Calculated properties

At the DFT (PBE) level, rock-salt RbBr [Fm-3m] shows a directionally averaged hole effective mass (harmonic mean) of 1.553 m_0. At the DFT (PBEsol) level, monoclinic SrMgO4 [P21/c] shows a directionally averaged hole effective mass (harmonic mean) of 2.541 m_0, a Voigt–Reuss–Hill shear modulus of 48.39 GPa, a Hill-averaged Young's modulus of 125.7 GPa, a largest normal-mode wavenumber at the simulation cell's Brillouin-zone center of 915.5 cm-1, a νH of 0.299 and a polycrystalline longitudinal sound velocity of 6.414 km s⁻¹. According to DFT (r2SCAN), 3C-GaP (at 0.5 GPa) has a directionally averaged hole effective mass (harmonic mean) of 0.226 m_0. In experiments on GaP (F-43m) at ambient pressure, the hole mass is 0.5 m_e (298 K). According to vdW-DF-cx, tetragonal Hf3ZrO8 [I-42m] (remark: doubtful) has a directionally averaged hole effective mass (harmonic mean) of 1.273 m_0. At the DFT-LDA level, SnGeSi3 [Cm] (remark: doubtful: the gap is so narrow that the bands may be inverted) shows a directionally averaged hole effective mass (harmonic mean) of 0.135 m_0. At the DFT (PBE) level, hexagonal SiGe [P-6m2] shows a directionally averaged hole effective mass (harmonic mean) of 0.152 m_0. At the DFT-LDA level, rhombohedral GaBP2 [R3m] (remark: doubtful: the gap is so narrow that the bands may be inverted) shows a directionally averaged hole effective mass (harmonic mean) of 0.259 m_0. At the DFT-LDA level, zinc-blende BP [F-43m] shows a directionally averaged hole effective mass (harmonic mean) of 0.284 m_0. At the DFT (PBEsol) level, tetragonal CsKH2 [P4/mmm] shows a directionally averaged hole effective mass (harmonic mean) of 0.645 m_0, a Voigt–Reuss–Hill shear modulus of 8.51 GPa, a Hill-averaged Young's modulus of 20.64 GPa, a largest normal-mode wavenumber at the simulation cell's Brillouin-zone center of 633.5 cm-1, a νH of 0.213 and a polycrystalline longitudinal sound velocity of 2.962 km s⁻¹. According to DFT (PBEsol), tetragonal TiSi3C4 [P-4m2] has a directionally averaged hole effective mass (harmonic mean) of 0.655 m_0, a Voigt–Reuss–Hill shear modulus of 94.50 GPa, a Hill-averaged Young's modulus of 245.8 GPa, an elastic tensor component C11 of 431.3 GPa and an elastic tensor component C12 of 42.93 GPa. According to DFT (PBEsol), rhombohedral CdZrO3 [R-3] (remark: doubtful) has a directionally averaged hole effective mass (harmonic mean) of 1.671 m_0. At the PBEsol+D3 level, rutile MgF2 [P42/mnm] (+1% uniaxial strain along [001]) shows a directionally averaged hole effective mass (harmonic mean) of 2.946 m_0, a strain energy of 0.573 meV atom⁻¹ and a σ (uniaxial, tension positive) of 1.655 GPa. According to DFT (PBE), orthorhombic Sc2GaN3 [Immm] has a directionally averaged hole effective mass (harmonic mean) of 0.438 m_0. At the rSCAN level, cubic ZnS [F-43m] (on the lattice of ZnSe) shows a directionally averaged hole effective mass (harmonic mean) of 0.382 m_0. Measurements on unstrained ZnS (zincblende, F-43m) find a hole mass of 0.59 m_e (300 K). At the DFT (r2SCAN) level, monoclinic SnGe7SSe7 [Pm] shows a directionally averaged hole effective mass (harmonic mean) of 0.437 m_0. At the DFT-LDA level, orthorhombic Ba2InSbSe5 [Cmc21] (-1.5% biaxial strain in the (001) plane) shows a directionally averaged hole effective mass (harmonic mean) of 0.567 m_0, a strain energy of 2.586 meV atom⁻¹ and an average in-plane stress (tensile positive) of -0.947 GPa.